First-principles data

Ca1 Pd2 Si2 in I4/mmm / PET-OMAD-S (machine-learned potential) / lowest ω_opt(Γ) (< 0 if imaginary): 119.4 1/cm / orientation-averaged linear thermal expansion coefficient αL(300 K): 14.59 ×10⁻⁶ K⁻¹ / Grüneisen parameter at 300 K: 2.099 / CP(T = 300 K): 117.30 J/(mol K) / entropy S at T = 298.15 K: 151.45 J/(mol K)
Bi2 Ca1 Sr2 in P-3m1 / PET-OMAD-S (machine-learned potential) / lowest ω_opt(Γ) (< 0 if imaginary): 53.12 1/cm / orientation-averaged linear thermal expansion coefficient αL(300 K): 14.23 ×10⁻⁶ K⁻¹ / CTE perpendicular to c at 300 K: 23.95 ×10⁻⁶ K⁻¹ / αc at 300 K: -5.215 ×10⁻⁶ K⁻¹ / Grüneisen parameter at 300 K: 1.149 / CP(T = 300 K): 124.30 J/(mol K)
Cd3 Sn1 Te4 in P4/mmm / DFT (PBEsol) / lowest ω_opt(Γ) (< 0 if imaginary): 20.88 1/cm / orientation-averaged linear thermal expansion coefficient αL(300 K): 20.82 ×10⁻⁶ K⁻¹ / CTE perpendicular to c at 300 K: 23.04 ×10⁻⁶ K⁻¹ / αc at 300 K: 16.38 ×10⁻⁶ K⁻¹ / Grüneisen parameter at 300 K: 2.298 / CP(T = 300 K): 206.64 J/(mol K)
C4 Si3 Ti1 in P3m1 / DFT (PBEsol) / lowest ω_opt(Γ) (< 0 if imaginary): 106.5 1/cm / orientation-averaged linear thermal expansion coefficient αL(300 K): 2.208 ×10⁻⁶ K⁻¹ / CTE perpendicular to c at 300 K: 1.835 ×10⁻⁶ K⁻¹ / αc at 300 K: 2.952 ×10⁻⁶ K⁻¹ / Grüneisen parameter at 300 K: 0.599 / CP(T = 300 K): 119.28 J/(mol K)